## BeTe (F-43m), +1.5% biaxial strain in the (001) plane
HSE06@PBE results
calculated direct gap E$_g$,dir: 4.330 eV
expt.: unstrained BeTe (F-43m): smallest direct gap = 4.2 eV